Simulation summary

monoclinic B2Ir2Rh (P21/m) / r2SCAN meta-GGA / density of states at the Fermi energy including spin-orbit interaction 0.52 per eV per atom / E_coh (SOC) 6.27 eV per atom
tetragonal GeO4Ti (I-4m2), biaxial ε_∥ = -1%, (001) plane / DFT-LDA / mean atomic volume 11 Å³/atom
F-43m SiGe(110) on Pm-3m SrTiO3(110) / r²SCAN+rVV10 / ideal work of separation (W_sep) 1.80 J/m^2 / shortest distance across the interface 1.71 angstrom / interface dipole potential 1.21 eV
monoclinic Al2O4Sr / G0W0@r²SCAN / theoretical difference between the direct and fundamental G0W0 band gaps without excitonic effects 0.09 eV